Calculated properties

Task: estimate the PET-OMAD-S (machine-learned potential) result for hexagonal HfNbN2 (space group P-6m2, no. 187).
Answer: unit cell volume (Z = 1) 43.54 Å³

Task: estimate the r2SCAN+U+rVV10 result for RuIrO5 (space group C2221).
Answer: unit cell volume (Z = 4) 293.7 Å³

Task: estimate the HSE12s result for tetragonal Zr3RhNi2 (space group P4/mmm, no. 123).
Answer: cell volume V (Z = 1) 100.2 Å³

Task: estimate the DFT (r2SCAN) result for ZnAg2SiS4 (space group Fmm2).
Answer: cell volume (32 atoms) 663.2 Å³ and volume per atom 20.72 Å³

Q: What does DFT (r2SCAN) give for rhombohedral HfH2S (space group R3m, no. 160)?
A: The cell volume (hexagonal axes) is 131.4 Å³ and the number of formula units Z is 3.

Q: What does DFT-LDA give for tetragonal B2AsP (space group P-4m2, no. 115)?
A: The volume of the unit cell (Z = 3) is 148.0 Å³ and the volume per atom is 12.33 Å³.

Q: What does DFT (r2SCAN) give for zincblende lead sulfide?
A: The unit cell volume is 286.9 Å³ and the number of atoms in the cell is 8.

Task: estimate the DFT (r2SCAN) result for tetragonal Pd5InGe (space group I4mm, no. 107).
Answer: volume of the conventional unit cell (14 atoms) 226.4 Å³

Task: estimate the TM result for CaF2-type platinum dialuminide.
Answer: volume of the unit cell 203.4 Å³ and number of formula units Z 4

Task: estimate the rev-vdW-DF2 result for trigonal Ti2SbAsTe5 (space group P3m1, no. 156).
Answer: unit cell volume 239.7 Å³ and number of atoms in the cell 9

Task: estimate the MACE-MPA-0 (machine-learned potential) result for trigonal MoTaNbC3 (space group P3m1, no. 156).
Answer: volume of the unit cell (6 atoms) 66.41 Å³

Task: estimate the DFT (r2SCAN) result for CdZn4S5 (space group I-4).
Answer: volume of the conventional unit cell 412.2 Å³, number of formula units Z 2 and volume per atom 20.61 Å³

Q: What does DFT (r2SCAN) give for orthorhombic YAu2Al4 (space group Pnma, no. 62)?
A: The unit cell volume (28 atoms) is 508.8 Å³.

Q: What does hybrid DFT (HSE06) give for cubic Zr4C3N (space group Pm-3m, no. 221)?
A: The unit-cell volume is 101.1 Å³ and the number of formula units Z is 1.

Task: estimate the DFT (PBEsol) result for orthorhombic TiTaNiAl9 (space group Fmm2, no. 42).
Answer: volume of the conventional unit cell (Z = 4) 728.4 Å³

Task: estimate the DFT (r2SCAN) result for trigonal MnAg3In2 (space group P-3m1, no. 164).
Answer: cell volume V 112.4 Å³ and number of atoms in the cell 6

Q: What does HISS give for orthorhombic ZnVAlO4 (space group Imma, no. 74)?
A: The volume of the conventional unit cell is 278.1 Å³, the number of atoms in the cell is 28 and the volume per atom is 9.932 Å³.

Task: estimate the DFT (PBE) result for Nd2Zn3Tl3 (space group Pmmm).
Answer: volume of the unit cell (8 atoms) 200.0 Å³ and volume per atom 25.00 Å³

Task: estimate the DFT (PBEsol) result for monoclinic Sb3AuO6 (space group P2/m, no. 10).
Answer: unit cell volume 147.9 Å³ and number of atoms in the cell 10

Q: What does rSCAN give for rhombohedral La2Al2Te (space group R-3m, no. 166)?
A: The cell volume (hexagonal axes, Z = 3) is 435.7 Å³ and the volume per atom is 29.05 Å³.

Q: What does DFT (PBE) give for PbHgSe2 (space group P3m1)?
A: The unit cell volume (Z = 1) is 141.0 Å³.

Task: estimate the GFN1-xTB (tight binding) result for SnSi5CGe5 (space group P3m1).
Answer: volume of the conventional unit cell (12 atoms) 259.0 Å³ and volume per atom 21.58 Å³

Task: estimate the hybrid DFT (HSE06) result for monoclinic TaAu5 (space group C2/m, no. 12).
Answer: volume of the unit cell 210.9 Å³ and number of atoms in the cell 12

Q: What does DFT-LDA give for tetragonal Li2BaSbP (space group I4mm, no. 107)?
A: The volume of the conventional unit cell is 219.7 Å³ and the number of formula units Z is 2.

Q: What does r2SCAN+D4 give for AlO(OH) (space group P63mc)?
A: The cell volume V is 62.32 Å³, the number of formula units Z is 2 and the volume per atom is 7.790 Å³.

Task: estimate the PET-OMAD-S (machine-learned potential) result for monoclinic Pb3Hg3SeTe2S3 (space group Cm, no. 8).
Answer: unit cell volume (24 atoms) 711.6 Å³ and volume per atom 29.65 Å³

Q: What does DFT-LDA give for GaAl4Sb5 (space group Imm2)?
A: The unit cell volume is 571.5 Å³ and the number of formula units Z is 2.

Q: What does DFT (r2SCAN) give for Pb2SnTiO6 (space group P4/mmm)?
A: The cell volume V (10 atoms) is 128.8 Å³.

Task: estimate the DFT (r2SCAN) result for tetragonal thallium niobate (space group I41md, no. 109).
Answer: unit cell volume (Z = 8) 610.0 Å³ and volume per atom 15.25 Å³

Q: What does DFT (r2SCAN) give for orthorhombic ZrMoAl (space group Amm2, no. 38)?
A: The volume of the unit cell is 429.1 Å³ and the number of formula units Z is 8.

Q: What does DFT (r2SCAN) give for BaIr (space group P63/mmc)?
A: The unit cell volume (Z = 2) is 121.2 Å³.

Q: What does rev-vdW-DF2 give for orthorhombic WSeTe (space group Amm2, no. 38)?
A: The cell volume (Z = 4) is 275.0 Å³ and the volume per atom is 22.92 Å³.